First-principles data

r²SCAN+rVV10 predicts that Pb3 S4 Sn1 in Amm2 (ε_biax = +1.6% in the (001) plane, all other strains zero) has a mean distance to the nearest neighbour of 2.648 Å, a shortest distance from Pb to its first shell of neighbours of 2.664 Å and a longest distance from Pb to its first shell of neighbours of 3.031 Å.
r²SCAN gives a (100)-oriented Ir2 Si2 Sr1 surface in I4/mmm (slab thickness = 16.4 Å) a mean distance to the nearest neighbour of 2.523 Å, a distance between the film's outermost nuclei of 15.25 Å and a shortest distance between two atoms of 2.278 Å.
r²SCAN gives a (101)-oriented Al1 Au4 Y5 surface in P4/mmm (slab thickness = 7.0 Å) a mean distance to the nearest neighbour of 2.904 Å, a distance between the film's outermost nuclei of 6.463 Å and a shortest distance between two atoms of 2.806 Å.
GGA-PBEsol gives Fe3 Mn1 in R-3m (uniaxial ε_[0001] = +2.4%, ε_⊥ = 0) a mean distance to the nearest neighbour of 2.418 Å, a shortest distance from Fe to its first shell of neighbours of 2.418 Å and a longest distance from Fe to its first shell of neighbours of 2.447 Å.
r²SCAN+D3(BJ) predicts that HfTiSSe3 in Pm (+1.5% shear strain between [010] and [100]) has a mean distance to the nearest neighbour of 2.518 Å, a shortest distance from Se to its first shell of neighbours of 2.560 Å and a longest distance from Se to its first shell of neighbours of 2.652 Å.
r²SCAN predicts that the (010) surface of BaZn2Sb2 in Pnma (9.0 Å film) has a mean distance to the nearest neighbour of 2.797 Å, a distance between the film's outermost nuclei of 7.237 Å and a shortest distance between two atoms of 2.601 Å.
GGA-PBEsol predicts that Fe2Pt3Pd7 in C2/m (+3.6% shear strain between [010] and [100]) has a mean distance to the nearest neighbour of 2.669 Å, a shortest distance from Pt to its first shell of neighbours of 2.653 Å and a longest distance from Pt to its first shell of neighbours of 2.802 Å.
GGA-PBEsol predicts that the (001) surface of GdAg2 in I4/mmm (13.9 Å film) has a mean distance to the nearest neighbour of 2.999 Å, a distance between the film's outermost nuclei of 12.45 Å and a shortest distance between two atoms of 2.956 Å.